Calculated properties

- Sc2GeS4 (#166): r²SCAN+D3(BJ) unit-cell volume (hexagonal axes, 21 atoms) 474.8 Å³, volume per atom 22.61 Å³
- Y2ZrAl (#44): r²SCAN unit cell volume (Z = 2) 206.6 Å³
- BaCaSeTe (#11): GGA-PBEsol volume of the unit cell 264.2 Å³, number of atoms in the cell 8, volume per atom 33.02 Å³
- TiSi3O8 (Cmmm): PET-OMAD-S (machine-learned potential) cell volume (24 atoms) 203.2 Å³, volume per atom 8.468 Å³
- ScZr2In (#139): r²SCAN unit cell volume 180.2 Å³, number of atoms in the cell 8
- MgTl2SiSe4 (I-42m): PET-OMat-S (machine-learned potential) volume of the conventional unit cell (Z = 2) 445.1 Å³, volume per atom 27.82 Å³
- Zr3TeCl7 (#156): r²SCAN+rVV10 unit cell volume (11 atoms) 305.1 Å³
- In4Ga5Sn (#129): r²SCAN conventional cell volume (20 atoms) 461.4 Å³
- Cs2LiInI6 (#123): GGA-PBEsol conventional cell volume 410.2 Å³, number of atoms in the cell 10, volume per atom 41.02 Å³
- Np2Pd2In (#127): GGA-PBE cell volume (10 atoms) 226.2 Å³
- MgCd2Te3 (#156): PET-OMAD-S (machine-learned potential) cell volume 203.6 Å³, number of formula units Z 1
- InGaAsP (#25): PET-OMAD-S (machine-learned potential) unit cell volume (4 atoms) 96.00 Å³